First-principles data

Y4AsSe3 (#139) by r2SCAN meta-GGA → ΔE_f -2.0 eV per atom
AlGaTe3 (#9), -1% equibiaxial strain in (100) by DFT (PBEsol) → frequency of the lowest Γ-point optical mode (negative values denote imaginary frequencies) 30.50 cm-1
InAl3As2Sb2 (#160) by r2SCAN meta-GGA → calculated lowest direct bandgap 0.819 eV
La2RhGe (#38) by r2SCAN meta-GGA → elastic tensor component C44 22.4 GPa, elastic tensor component C55 24.0 GPa, elastic tensor component C66 17.2 GPa
Ca2Pt3ZnAl4 (#115) by r2SCAN meta-GGA → intraband plasma frequency 5.06 eV, √⟨v_F²⟩ 6.14 ×10⁵ m/s, ρ_0 × λ 12.4 ×10⁻¹⁶ Ω m², minimum plasma energy ħω_p 3.44 eV, highest plasma frequency ω_p in any direction 5.70 eV, ρλ product along the best axis 9.71 ×10⁻¹⁶ Ω m²
Y2Pd3Si2 (#12) by r2SCAN meta-GGA → principal EFG component V_zz at the Y site 4.01 ×10²¹ V/m², Y-site field-gradient asymmetry parameter 0.08, principal EFG component V_zz at the Si site -1.92 ×10²¹ V/m², Si-site field-gradient asymmetry parameter 0.50
Y2MgRu (#123) by r2SCAN meta-GGA → λ_dip (reflectance) 700 nm, reflectivity at the dip 51 %
LaCuSnSe2S (#63) by HSE06 hybrid DFT → calculated band gap 1.8 eV
Na2MoO4 (Fd-3m) by HSE06 hybrid DFT → calculated direct band gap 6.00 eV; vs lab value: optical gap 4.57 eV (absorption edge from [F(R)hv]^2 plot, UV-Vis diffuse reflectance)
YbOs2Si2 (#139), (103) surface, Os-terminated, with Si beneath by r2SCAN meta-GGA → specific surface energy 1.9 J/m²
VIr5 (Cmmm) by r2SCAN meta-GGA → volume per atom 14 Å^3/atom
ZnGa5Sn (P4/mmm) by r2SCAN meta-GGA → ε′(633 nm) -47, imaginary part of the dielectric constant at a wavelength of 633 nm 23